Calculated properties

| Formula | Space group | Case | Method | Remark | Result |
|---|---|---|---|---|---|
| In3C2 | Pmmm, orthorhombic | - | r2SCAN meta-GGA | - | atomic volume 19.6 Å³/atom |
| Ag2Te3 | Immm, orthorhombic | - | r²SCAN+rVV10 | - | atomic volume 28.2 Å³/atom |
| Zn4Ta2O9 | P-3c1, trigonal | - | HSE06 hybrid DFT | - | enthalpy of formation -2.17 eV/atom |
| Cs2WSe4 | Pnma, orthorhombic | - | HSE06 hybrid DFT | - | computed smallest direct band-gap energy E_g,dir 2.26 eV; computed band gap with SOC 2.23 eV; computed lowest direct bandgap including spin-orbit interaction 2.23 eV |
| C9H10Cl2N2 | P-1, triclinic | - | r²SCAN+rVV10 | - | average C Bader charge 0.15 e; average H Bader charge 0.28 e; average N Bader charge -1.30 e; average Cl Bader charge -0.75 e |
| P4O6S | P21/c | - | r²SCAN+rVV10 | - | EFG V_zz (S) 17.2 ×10²¹ V/m²; asymmetry parameter of the electric field gradient at S 0.02; magnitude of e²qQ/h at the S site 28.8 MHz; highest nuclear quadrupole resonance frequency of sulfur 14.4 MHz |
| LaNi6Zn6 | Immm | - | r2SCAN meta-GGA | - | interband ε_2 at 0.5 eV 97; interband ε_2 at 0.75 eV 60; interband ε_2 at 1 eV 49; interband ε_2 at 1.25 eV 36; interband ε_2 at 1.5 eV 29; interband ε_2 at 2 eV 18 |
| ScWN3 | R3c, rhombohedral | Sc_W | r²SCAN with HSE06 band edges | - | zero-phonon transition energy for hole capture by the q = +2 defect 1.55 eV; lattice reorganization energy λ (h⁺ capture, initial q = +2) 0.71 eV; mean energy of the phonons coupled to hole capture by a centre of charge +2 74 meV; lower bound on the HR factor for hole capture at charge +2 9.5; photoluminescence peak energy for radiative recombination of a valence-band hole with the defect in charge state +2 0.84 eV |
| Sc5Co2Au | I4/mcm | - | r2SCAN meta-GGA | - | N(E_F) including spin-orbit coupling 0.64 per eV per atom |
| Sc4Fe4Ge7 | I4/mmm, tetragonal | - | r2SCAN meta-GGA | - | atomic volume 15.7 Å³/atom |
| LaSi2P6 | Cmc2_1, orthorhombic | V_La, site 4a at 0 0.31 0.98, in the growth that favours it most | r²SCAN with HSE06 band edges | further charges may be stable | formation energy (charge 0, Fermi level at VBM) 2.10 eV; formation energy (charge -1, Fermi level at VBM) 3.51 eV; formation energy (charge -2, Fermi level at VBM) 4.28 eV; formation energy (charge -3, Fermi level at VBM) 5.28 eV |
| Na2TiFCl4 | P4/mmm | - | HSE06 hybrid DFT | - | total magnetic moment per atom 0.12 Bohr magnetons per atom |
| Ca2RhIr3Ga4 | P-4m2, tetragonal | - | r2SCAN meta-GGA | - | worst-axis resistivity scaling figure of merit ρ_0 × λ 40.2 ×10⁻¹⁶ Ω m² |
| LaZn11Ge | C2/m, monoclinic | - | r2SCAN meta-GGA | - | magnitude of e²qQ/h at the Ge site 29.9 MHz; highest nuclear quadrupole resonance frequency of germanium 4.96 MHz |
| K4PaPu3O12 | I4/mmm | - | r2SCAN meta-GGA | - | hole effective mass in the ab plane 39 m₀ |
| BaLa2PdO5 | P4/mbm, tetragonal | N_O, site 8k at 0.36 0.86 0.24 | r²SCAN with HSE06 band edges | - | photoluminescence linewidth at room temperature for recombination of a conduction-band electron with the defect in charge state 0 0.53 eV |